Compound	Symmetry	Method	Result	measured
Cr3(P2O7)2	P-1	Boltzmann equation in the hybrid HSE06	share of the lattice thermal conductivity that is tunnelling between modes at 300 K by the Boltzmann equation in HSE06 6.78 %; mean width of the phonons, as a share of their frequency, at 300 K by the Boltzmann equation in HSE06 1.14 %	-
beta-NaFeO2-type MgSiN2	-	Boltzmann equation in the hybrid HSE06	share of the lattice thermal conductivity that is tunnelling between modes at 300 K by the Boltzmann equation in HSE06 0.54 %; ratio of the best direction's lattice thermal conductivity to the worst's at 300 K by the Boltzmann equation in HSE06 1.14; lattice thermal conductivity in its worst direction at 300 K by the Boltzmann equation in HSE06 53.64 W/(m K); mean width of the phonons, as a share of their frequency, at 300 K by the Boltzmann equation in HSE06 0.42 %; mean lattice thermal conductivity in HSE06 at 300 K 58.52 W/(m K)	thermal conductivity 23 W/(m K) (ceramic, 300 K)